DFT results

Calculations on AgCuLa2Si2 in P-6m2 with r²SCAN yield a volume-normalised absorption cross-section of a small spherical particle in water over 400–700 nm of 16 μm²/μm³ and a volume-normalised absorption cross-section of a small spherical particle in water over 700–1350 nm of 5.3 μm²/μm³.
Calculations on PbAg2SiF8 in P2/m with r²SCAN yield a m_e* (12° from a*) of 0.63 m_e, an electron effective mass at 12° from the c axis of 0.77 m_e and an electron effective mass along the b axis of 1.8 m_e.
With vdW-DF3-opt2, we obtain for C15 GdFe2 in Fd-3m a unit cell dimension a of 7.203 Å. Experimentally, it has a = 7.389 Å (MgCu2 type, X-ray diffraction).
Calculations on MgVRh2 in Fm-3m with r²SCAN yield a DOS near E_F (about ±0.2 eV) of 0.967 states/eV per atom, an average band velocity magnitude at E_F of 1.979 10⁵ m/s, a spin polarization ratio near the Fermi energy of 82.58 %, a Voigt–Reuss–Hill shear modulus of 33.29 GPa, a polycrystalline Young's modulus (Hill) of 94.20 GPa and a C11 of 202.0 GPa.
Calculations on PdY2SrO5 in P4/mbm with r²SCAN (remark: has imaginary modes) yield an ε_∞ of 4.86, a phonon contribution to the static permittivity of 42.8, a refr. index of 2.20, a refractive index anisotropy (Δn) of 0.119, a R (below E_g) of 0.141 and a high-frequency polarizability α_∞ of 16.2 Å³ per formula unit.
With r²SCAN+U, we obtain for CaCr2(PO4)2 in P-1 an energy above the convex hull of 41 meV per atom and a ρ_calc of 3.46 g/cc.
With GGA-PBEsol, we obtain for orthorhombic TiLaO3 in Pnma (uniaxially strained by -0.8% along [001]) a DOS near E_F (about ±0.4 eV) of 0.454 states/eV per atom, an energy relative to the unstrained structure of 0.411 meV per atom and an axial stress under uniaxial loading (tensile positive) of -1.298 GPa.
Calculations on Nb10Ge6P in P-31m with r²SCAN yield a principal component of the electric field gradient at the germanium site of 8.02 ×10²¹ V/m², a germanium electric field gradient (EFG) asymmetry parameter of 0.66, a magnitude of the Ge quadrupole coupling constant of 38.0 MHz, a highest NQR transition frequency for Ge of 6.11 MHz, a principal component of the electric field gradient at the phosphorus site of -1.06 ×10²¹ V/m² and a phosphorus electric field gradient (EFG) asymmetry parameter of 0.00.
With r²SCAN+rVV10 with HSE06 band edges, we obtain for a cadmium metaarsenate (10-12)/iron(II) fluoride (001) heterostructure a valence-band offset (CdAs2O6 minus FeF2) of -2.90 eV and a conduction-band offset (CdAs2O6 minus FeF2) of -2.39 eV.
With r²SCAN, we obtain for Pd12CoFe6 in R-3 a formation enthalpy of -0.10 eV atom⁻¹.
With r²SCAN, we obtain for GaPd4La2Si3 in P-4m2 a PDOS(E_F) of lanthanum 5d orbitals per eV per atom of La of 0.82, a PDOS(E_F) of lanthanum 4f orbitals per eV per atom of La of 0.078, a PDOS(E_F) of palladium 4d orbitals per eV per atom of Pd of 0.28, a PDOS(E_F) of gallium 4s orbitals per eV per atom of Ga of 0.033, a PDOS(E_F) of gallium 4p orbitals per eV per atom of Ga of 0.53 and a PDOS(E_F) of silicon 3p orbitals per eV per atom of Si of 0.52.
Calculations on Mo4N3 in C2/m with r²SCAN yield a ρ_calc of 9.310 g/cc, a mean nearest-neighbor separation of 2.132 Å, a unit cell dimension a of 10.15 Å, a b-axis length of 2.913 Å, a c-axis length of 5.257 Å and a β (conventional cell) of 102.2 deg.
Calculations on ordered Ba2Ge0.5Si0.5S4 in Pmc2_1 with r²SCAN (remark: signs depend on the cell's orientation) yield a nonlinear optical coefficient d33 of -0.87 pm/V, a nonlinear optical coefficient d32 of 0.73 pm/V and a nonlinear optical coefficient d31 of -0.72 pm/V.
Calculations on AlNiW in Cmmm with GGA-PBEsol (remark: without LO-TO splitting) yield an ω_max(Γ) of 345 cm^-1.
With r²SCAN, we obtain for AlMg11Ca in C2/m an energy width ΔE of the hyperbolic window of 0.00 eV and a mean imaginary dielectric constant ε₂ due to interband transitions at wavelengths of 800 to 2500 nm of 70.
Calculations on Sr3AsBr3 in Pm-3m (on the lattice of Sr3SbBr3) with HSE yield a calculated lowest direct band-gap energy E_dir of 2.301 eV.